First-principles data

According to r2SCAN+U, Magnéli phase Ti7O13 has an average QTAIM charge of Ti of 2.31 e and an average QTAIM charge of O of -1.24 e.
According to r2SCAN meta-GGA, YTaSn (space group P4/nmm) has a magnetic polarization J of 0.098 T and a spin polarization of the density of states at the Fermi level of 32 %.